DFT results

DFT-r2SCAN gives In7Bi in Fm-3m a permittivity at 633 nm (ε1) of -40 and a permittivity at 633 nm (ε2) of 25. r²SCAN+rVV10 gives tetragonal Mn₂GeTe₄ in No. 115 a bulk modulus of 22 GPa. DFT-r2SCAN predicts that rhombohedral YRh₂Ir in No. 166 has a reflectance (450 nm) of 60 %, a reflectance (550 nm) of 60 %, a reflectance (633 nm) of 66 % and a reflectance (650 nm) of 68 %. r²SCAN+SOC gives n-type carriers in teepleite (Na₂[B(OH)₄]Cl) a highest power factor over relaxation time (300 K) of 2.9 ×10¹⁰ W/(m K² s), a highest power factor over relaxation time (600 K) of 8.1 ×10¹⁰ W/(m K² s) and a highest power factor over relaxation time (900 K) of 15 ×10¹⁰ W/(m K² s). r²SCAN with HSE06 band edges predicts that an antimony self-interstitial (Sbᵢ) in orthorhombic SbO(AsO₄) in No. 19 (remark: further charges may be stable) has a zero phonon line (electron capture at charge +2) of 2.00 eV, a relaxation energy (electron capture at charge +2) of 1.37 eV, a mean phonon energy (electron capture at charge +2) of 32 meV, a lower bound on the Huang Rhys factor (electron capture at charge +2) of 43.1 and a classical barrier to nonradiative capture (electron capture at charge +2) of 0.07 eV. DFT-r2SCAN predicts that cubic VFe₂Ru in No. 216 has a bulk modulus of 197 GPa. DFT-HSE06 gives the (100) surface of BeCdSe2 in Pna21 (13.5 Å film) a mean distance to the nearest neighbour of 2.301 Å, a distance between the film's outermost nuclei of 11.88 Å and a shortest distance between two atoms of 2.102 Å. HSE06+SOC gives p-type carriers in trigonal Ca₃TeSe₂ in No. 164 a highest power factor over relaxation time (300 K) of 3.4 ×10¹⁰ W/(m K² s), a highest power factor over relaxation time (600 K) of 7.9 ×10¹⁰ W/(m K² s) and a highest power factor over relaxation time (900 K) of 13 ×10¹⁰ W/(m K² s). DFT-r2SCAN predicts that tetragonal Pt₉Al₂Sn in No. 123 has a field gradient Vzz (Al) of -0.22 ×10²¹ V/m², a field gradient's asymmetry (Al) of 0.00, a quadrupole coupling size (Al) of 0.774 MHz, a highest NQR line (Al) of 0.232 MHz, a field gradient Vzz (Sn) of 4.24 ×10²¹ V/m² and a field gradient's asymmetry (Sn) of 0.00. SG4 predicts that orthorhombic CsRbLi₄As₂ in No. 25 has an elastic Debye temperature of 216.8 K. DFT-r2SCAN predicts that orthorhombic V₂CuZn in No. 51 has a field gradient Vzz (Cu) of -3.10 ×10²¹ V/m², a field gradient's asymmetry (Cu) of 0.14, a quadrupole coupling size (Cu) of 16.5 MHz, a highest NQR line (Cu) of 8.27 MHz, a field gradient Vzz (Zn) of 2.68 ×10²¹ V/m² and a field gradient's asymmetry (Zn) of 0.88. DFT-r2SCAN gives Ti10PdSb5 in I422 a width of hyperbolic range of 0.00 eV and a mean interband ε2 from 800 to 2500 nm of 43.